Simulation summary

Task: estimate the r²SCAN+rVV10 result for InGaN₂(010) [wurtzite (10-10)] on a ZnO(10-10) substrate.
Answer: work of separation (WoS) 3.22 J/m2, shortest interatomic distance across the interface 1.97 Å and dipole-induced potential shift at the interface -0.408 eV